Calculations on orthorhombic terbium chromium germanide TbCr6Ge6 (space group #38) with r²SCAN yield a K_0 of 83 GPa.

Calculations on CaRh3Ge2 (space group Imma) with r²SCAN yield a K_0 of 148 GPa.